Calculated properties

According to r2SCAN+rVV10 and r2SCAN, beta-CuAlCl<sub>4</sub> has a conduction-band Fröhlich electron–phonon coupling constant of 1.60, a polaron binding energy E<sub>pol</sub> (electron) of 47 meV, a polaron-renormalized electron effective mass of 0.55 m0, a Frohlich coupling strength for holes of 7.77 and a mean energy of the longitudinal polar phonons of 29 meV.
At the r2SCAN meta-GGA level, Ti<sub>2</sub>Ni<sub>3</sub>Al [No. 123] shows a ΔE<sub>f</sub> of -0.46 eV per atom.
At the r2SCAN meta-GGA level, the (001) surface plane of matlockite-type NdOCl (top layer Cl, then Nd) shows a specific surface energy of 0.26 J/m2.
According to HSE06 hybrid DFT, Si<sub>3</sub>P<sub>2</sub> [No. 12] has a ΔE<sub>f</sub> of -0.12 eV per atom.
According to r2SCAN+rVV10 with HSE06 band edges, In vacancy in InGa2Sb3 [Cc] (in the growth that favours it most) has a midgap formation energy of 2.06 eV.
At the r2SCAN with HSE06 band edges level, a missing Sr atom (V<sub>Sr</sub>) in Ba<sub>2</sub>SrTeO<sub>6</sub> [No. 148] shows a ZPL of the conduction-band-to-defect transition (initial charge state -1) of 3.93 eV, a structural relaxation energy after a defect of charge -1 captures an electron of 1.45 eV, a mean phonon energy of the q → q − 1 electron-capture transition with q = -1 of 50 meV, a lower-bound Huang-Rhys factor for capture of an electron by the defect with charge -1 of 29.1, a classical ΔE<sub>b</sub> for nonradiative electron capture at charge -1 of 1.06 eV and a peak photon energy emitted if electron capture by the -1 charge state is radiative of 2.48 eV.
At the r2SCAN shifted to the HSE06 gap level, YAg<sub>3</sub>Se<sub>3</sub> [No. 148] shows a static refractive index n(0) of 2.79, a high-frequency dielectric constant of 7.78, a RI at 589 nm of 3.14, a birefringence Δn at long wavelengths of 0.162, an optical anisotropy Δn (589 nm) of 0.355 and a direct optical absorption onset E<sub>onset</sub> at 1 μm⁻¹ of 1.71 eV.
According to v2-sregTM, IrHgTe4 [P2/m] has a calculated band gap of 0.00 eV.
At the r2SCAN+U level, CoAm2O4 [P-1] shows a Co-projected spin moment magnitude from a calculation with spin-orbit coupling of 2.39 μ_B and a net spin magnetic moment including spin–orbit interaction of 9.03 μB per formula unit.
At the r2SCAN meta-GGA level, Pd<sub>8</sub>Ga<sub>2</sub>S [No. 12] shows an unscreened intraband plasma energy of 3.52 eV, a minimum unscreened plasma energy over polarizations of 2.66 eV, an absorptance averaged over the solar spectrum in the opaque limit of 43 %, a T<sub>vis</sub> of a 10 nm film of 25 %, a hyperbolic window width of 0.00 eV and a mean imaginary part of the interband dielectric function from 800 to 2500 nm of 35.
At the r2SCAN meta-GGA level, Ti<sub>5</sub>Te<sub>4</sub> [No. 87] shows a DOS(E<sub>F</sub>) of 0.52 per eV per atom.
According to PET-MAD-S 1.6 (machine-learned potential), CdAlF<sub>6</sub> [No. 148] has a B<sub>0</sub> of 22 GPa.